Simulation summary

DFT-r2SCAN gives Ti8Sb [I4/mmm] a reflectance (450 nm) of 51 %, a reflectance (550 nm) of 49 %, a reflectance (633 nm) of 56 % and a reflectance (650 nm) of 57 %.